[MACE-MPA-0 (machine-learned potential)] ZnSe2O5 (Pbcn): unit cell volume = 455.9 Å³, number of formula units Z = 4